DFT results

Q: What does PBE0 give for LaAlCN2O2 [P3m1]?
A: The calculated minimum direct band gap is 4.990 eV.

Q: What does CAM-B3LYP give for tetragonal magnesium silver tin selenide (MgAg2SnSe4) [I-42m]?
A: The calculated minimum direct band gap is 3.585 eV.